Simulation summary

[r²SCAN+rVV10] Mo₃WTe₂Se₂S₄ [No. 156], at T = 300 K: median speed of heat-carrying phonons along the lowest-κ direction = 1.3 km/s, median heat-carrier lifetime in the least thermally conductive direction = 110 ps
[r²SCAN with HSE06 band edges] BiY₃O₃ [No. 12], point defect Cl_O, site multiplicity 4, Wyckoff letter i, coordinates 0.06, 0, 0.19: 0–0 transition energy for electron capture starting from charge state 0 = 0.39 eV, lattice reorganization energy λ (e⁻ capture, initial q = 0) = 0.33 eV, mean energy of the phonons coupled to electron capture by a center of charge 0 = 25 meV, HR factor S, lower limit (e⁻ capture, charge state 0) = 13.0, classical activation energy for non-radiative electron capture by a centre of charge 0 = 0.00 eV